Task: estimate the r2SCAN result for GaSnIrS2 (Cm, no. 8).
Answer: static dielectric constant 16.2